hybrid DFT (HSE06) predicts that interstitial H (H_{i}) diffusion in 4H-silicon carbide (1+ charge state) (remark: this method missed its lab check) has a migration barrier (within the (0 0 1) plane) of 0.57 eV. CCSD(T) embedded in RPA+ gives interstitial Na (Na_{i}) diffusion in hexagonal boron nitride (1+ charge state) (remark: this method missed its lab check) a migration barrier (within the (0 0 1) plane) of 0.33 eV.